First-principles data

[HSE06] Hf2WAu in P4/mmm: unit cell volume (Z = 1) = 75.98 Å³, volume per atom = 19.00 Å³
[PBE+D3(BJ)] ReSSe in P6_3mc: unit cell volume = 106.8 Å³, number of atoms in the cell = 6